Fe5Si in Cmmm | r2SCAN meta-GGA | bare intraband plasma frequency ħω_p: 4.93 eV | smallest eigenvalue of the unscreened plasma frequency tensor: 4.44 eV | lowest plasmon energy: 18.43 eV | plasmonic quality factor −ε_1/ε_2 at 633 nm: 0.24 | absorptance averaged over the solar spectrum in the opaque limit: 38 % | luminous transmittance of a 10 nm thick film: 25 %
TiCoRhAl in F-43m | r2SCAN meta-GGA | bare intraband plasma frequency ħω_p: 3.17 eV | lowest plasmon energy: 17.13 eV | absorptance averaged over the solar spectrum in the opaque limit: 51 % | luminous transmittance of a 10 nm thick film: 20 % | average interband contribution to Im(ε) in the 800–2500 nm range: 19
Zr10AlSnSb4 in I422, #97 | r2SCAN meta-GGA | bare intraband plasma frequency ħω_p: 2.52 eV | smallest eigenvalue of the unscreened plasma frequency tensor: 1.65 eV | lowest plasmon energy: 17.05 eV | absorptance averaged over the solar spectrum in the opaque limit: 47 % | luminous transmittance of a 10 nm thick film: 32 % | energy width ΔE of the hyperbolic window: 0.00 eV
ZrTiFe in Imma, #74 | r2SCAN meta-GGA | bare intraband plasma frequency ħω_p: 2.85 eV | smallest eigenvalue of the unscreened plasma frequency tensor: 2.45 eV | lowest plasmon energy: 9.13 eV | plasmonic quality factor −ε_1/ε_2 at 633 nm: 0.05 | absorptance averaged over the solar spectrum in the opaque limit: 40 % | luminous transmittance of a 10 nm thick film: 18 %
HfMoGa in Imma | r2SCAN meta-GGA | bare intraband plasma frequency ħω_p: 4.31 eV | smallest eigenvalue of the unscreened plasma frequency tensor: 4.24 eV | lowest plasmon energy: 18.50 eV | plasmonic quality factor −ε_1/ε_2 at 633 nm: 0.00 | absorptance averaged over the solar spectrum in the opaque limit: 41 % | luminous transmittance of a 10 nm thick film: 19 %
Zr2MnRu in P4/mmm | r2SCAN meta-GGA | bare intraband plasma frequency ħω_p: 3.52 eV | smallest eigenvalue of the unscreened plasma frequency tensor: 3.35 eV | lowest plasmon energy: 11.09 eV | plasmonic quality factor −ε_1/ε_2 at 633 nm: 0.16 | absorptance averaged over the solar spectrum in the opaque limit: 39 % | luminous transmittance of a 10 nm thick film: 22 %
HfPt5As in P4/mmm, #123 | r2SCAN meta-GGA | bare intraband plasma frequency ħω_p: 2.77 eV | smallest eigenvalue of the unscreened plasma frequency tensor: 2.44 eV | lowest plasmon energy: 21.13 eV | absorptance averaged over the solar spectrum in the opaque limit: 44 % | luminous transmittance of a 10 nm thick film: 15 % | energy width ΔE of the hyperbolic window: 0.00 eV
LaMgSn in P4/nmm | r2SCAN meta-GGA | bare intraband plasma frequency ħω_p: 1.97 eV | lowest plasmon energy: 12.37 eV | absorptance averaged over the solar spectrum in the opaque limit: 51 % | luminous transmittance of a 10 nm thick film: 21 % | energy width ΔE of the hyperbolic window: 0.00 eV | average interband contribution to Im(ε) in the 800–2500 nm range: 16